Calculated properties

## P4/nmm BiOF(001) on R-3m BaTiF6(10-10)
r2SCAN+rVV10 with HSE06 band edges results
VBO (film − the substrate): 2.91 eV
CBO (film − the substrate): 0.478 eV

## MoGa2 [Cmcm]
r²SCAN results
electronic DOS at the Fermi energy: 0.28 per eV per atom

## PHF4 [#14]
r2SCAN+rVV10 results
energy separation ΔE to the next valence band: 0.00 eV

## ZrCoSi [Pnma], +2.4% biaxial strain in the (010) plane, other dimensions held
SevenNet-0 (machine-learned potential) results
energy relative to the unstrained structure: 18.45 meV/atom
mean biaxial stress (tension positive): 7.835 GPa

## In0.375Ga0.625As0.375Sb0.625/GaAs0.125Sb0.875 on GaSb(001)
HSE06+SOC results
CBO (second layer − the first layer): 0.282 eV
VBO (first layer − the second layer): -0.129 eV
calculated energy gap of the first layer: 0.284 eV
calculated energy gap of the second layer: 0.438 eV

## Sr2Ag7In [P-4m2]
r²SCAN results
C11: 59.8 GPa
C12: 48.2 GPa
C13: 56.4 GPa
C33: 85.3 GPa
C44: 16.9 GPa
C66: 15.1 GPa

## Cs2AgU3Se8 [#8]
r2SCAN+rVV10 results
volume: 36 A^3/atom

## fcc Ag(111)/tetragonal HfO2(100), coincidence cell 4
r2SCAN+rVV10 results
shortest nearest-neighbour distance across the interface: 2.43 Å
dipole-induced potential shift at the interface: 0.834 eV

## LiNb3O8 [Cmcm]
r²SCAN results
Fröhlich α (electrons): 3.12
Eb (electron polaron): 256 meV
average ħω_LO: 79 meV

## V2MoO8 [#35]
r2SCAN+rVV10 results
linear pressure coefficient of Eg: -57.9 meV/GPa
calculated bandgap volume deformation potential αV: 4.31 eV
calculated volume deformation potential of the minimum direct band gap: 2.57 eV
bulk modulus under hydrostatic loading: 74.5 GPa

## ZnMnP2O7 [P21/c]
r2SCAN+U results
absolute value of eQV_zz/h at the manganese nucleus: 25.8 MHz
highest nuclear quadrupole resonance frequency of manganese: 7.07 MHz

## BaO [#194]
r²SCAN results
G-modulus: 31.2 GPa
elastic modulus: 82.1 GPa
negative ratio of transverse to axial strain: 0.32
ρ_calc: 6.05 g/cc
bulk modulus under hydrostatic loading: 74.8 GPa
AU: 0.19
measured: BaO (Fm-3m): shear modulus = 36.7 GPa, density = 5.992 g/cm³; BaO (rock salt, Fm-3m): Poisson's ratio = 0.297 (298 K, adiabatic, Hill average of single-crystal constants, ultrasonic pulse), bulk modulus = 72 GPa (280 K, adiabatic, Hill average of single-crystal constants, ultrasonic pulse)

## ZrNi5Si [#123]
r²SCAN results
ε″ (interband, 0.5 eV): 15
ε″ (interband, 0.75 eV): 22
ε″ (interband, 1 eV): 32
ε″ (interband, 1.25 eV): 42
ε″ (interband, 1.5 eV): 41
ε″ (interband, 2 eV): 33

## Y3Ag2Al4 [C2/m]
r²SCAN results
ΔEf: -0.5 eV per atom

## Sc5As2 [#15]
r²SCAN results
calculated E_gap: 0.0 eV

## Al4As3Sb [Pm]
r²SCAN results
volume: 24 A^3/atom

## LiBeP [#129], vanadium replacing Li
r2SCAN with HSE06 band edges results
unpaired-spin count for q = +1: 3
unpaired-spin count for q = 0: 4

## Fe4Co3 [#166]
r²SCAN results
C11: 370 GPa
C12: 126 GPa
C13: 99.2 GPa
C33: 396 GPa
C44: 95.7 GPa
C14: 29.4 GPa

## GaN(000-1) contacted by RuB2
r2SCAN with HSE06 band edges results
remark: this method failed its lab check
Ec − EF at the interface: 0.29 eV
EF − Ev at the interface: 2.86 eV

## Sr3SiO5 [#130], (101)-oriented surface
r²SCAN results
surface energy per unit area: 1.0 J/m2

## Fe3TeO8 [#3]
r2SCAN+U results
effective density of states in the valence band at 300 K: 8.8e+19 per cm³
energy separation to the next valence band of the same spin: 0.21 eV
absolute energy difference between the majority- and minority-spin VBMs: 0.24 eV

## BaPd2In3 [#63]
linear response in PBEsol results
EPC constant λ: 0.43

## LaCo4Al [#65]
HSE06 results
calculated E_gap: 0.0 eV

## ordered In0.75Ga0.25P0.75As0.25 [#38], +3% biaxial strain in the (001) plane, other dimensions held
SevenNet-0 (machine-learned potential) results
min. optical phonon freq. at Γ (imag. as negative): 62.97 cm^-1